rhombohedral tetraindium tritelluride (R-3m, no. 166) by LDA → unit cell volume (hexagonal axes, Z = 3) 606.7 Å³, volume per atom 28.89 Å³
trigonal ZrMoCN (P3m1, no. 156) by LDA → unit-cell volume 42.93 Å³, number of formula units Z 1, volume per atom 10.73 Å³
filled skutterudite CeOs4P12 by PET-OMat-S (machine-learned potential) → volume of the conventional unit cell 535.6 Å³, number of atoms in the cell 34
Na10EuSn12 (I-43m) by PBE+U → conventional cell volume (46 atoms) 1454 Å³